potassium hexaiodotechnetate(IV) [No. 14]
functional: r2SCAN+rVV10
magnitude of ms(Tc) with SOC: 2.35 Bohr magnetons